First-principles data

crystal  symmetry  method  energy above the ground-state hull [meV atom⁻¹]  crystal binding energy relative to isolated atoms [eV per atom]  DOS at the Fermi level [per eV per atom]  bare Sommerfeld coefficient [mJ/(mol K²)]  mass density [g cm⁻³]
CoPdAs4  No. 10  DFT (r2SCAN)  17  3.68  0.21  3.00  7.55